{"compound": "Cu₂GeS₂Se", "space_group": "Imm2", "system": "-0.5% (001) biaxial strain", "method": "r2SCAN+D3(BJ)-ATM", "volume per atom [A^3/atom]": 19.0}
{"compound": "K₀.₅Na₀.₅TaO₃/NaNbO₃ (substrate: NaNbO₃(001))", "method": "a dielectric-dependent hybrid with spin–orbit coupling", "remark": "this method failed a lab check: barrier for electrons", "conduction-band offset (NaNbO₃ minus K₀.₅Na₀.₅TaO₃) [eV]": -0.488}
{"compound": "CsLiF2", "space_group": "C2/c", "system": "electrons", "method": "r2SCAN with spin–orbit coupling", "peak relaxation-time-normalized power factor at 300 K [×10¹⁰ W/(m K² s)]": 2.9, "peak relaxation-time-normalized power factor at 600 K [×10¹⁰ W/(m K² s)]": 8.0, "peak relaxation-time-normalized power factor at 900 K [×10¹⁰ W/(m K² s)]": 14}
{"compound": "ScNbCo₂Sb₂", "space_group": "Pmn2₁", "method": "SOGGA", "remark": "doubtful: it includes the strain energy of another functional's geometry", "formation energy per atom [eV/atom]": -0.67}
{"compound": "V contact on Ga₂AsP (001)", "method": "r2SCAN with HSE06 band edges", "remark": "this method failed a lab check: a barrier's change between two contacts on one III–V crystal; this method failed a lab check: a barrier's change between two nitrides or other such compounds on Si or Ge", "electron Schottky barrier [eV]": 1.03}
{"compound": "SrCa₃Zn₂", "space_group": "P4/mmm", "method": "SCAN+rVV10", "remark": "doubtful: it includes the strain energy of another functional's geometry", "formation energy per atom [eV/atom]": -0.16}
{"compound": "KLiHg2Br6", "space_group": "R-3", "method": "r2SCAN+rVV10", "hole eff. mass (ab plane) [m₀]": 1.2, "hole mass parallel to the c-axis [m₀]": 24}
{"compound": "Y₂Au₂In(100) slab", "space_group": "P4/mbm", "system": "terminated by half a plane of In over Au", "method": "r2SCAN meta-GGA", "mean in-plane tensile surface stress [N/m]": 1.8}
{"compound": "Cr₂VSe₄", "space_group": "C2/m", "method": "r2SCAN meta-GGA", "absolute value of eQV_zz/h at the vanadium nucleus [MHz]": 1.53, "highest V NQR frequency [MHz]": 0.307}
{"compound": "CuInW₂O₈", "space_group": "C2/c", "method": "r2SCAN meta-GGA", "G-modulus [GPa]": 52.8, "tensile modulus [GPa]": 140, "Poisson's ratio σ": 0.33, "ρ_calc [g/cm^3]": 8.06, "bulk modulus [GPa]": 132, "A^U": 0.49}
{"compound": "Au₆Ag", "space_group": "P4/mmm", "method": "HSE06 hybrid DFT", "bulk modulus B [GPa]": 120}
{"compound": "SrTeSe₂", "space_group": "Pm", "method": "r2SCAN+rVV10", "mean atoms-in-molecules (AIM) charge on Sr [e]": 1.53, "mean atoms-in-molecules (AIM) charge on Te [e]": 0.21, "mean atoms-in-molecules (AIM) charge on Se [e]": -0.87}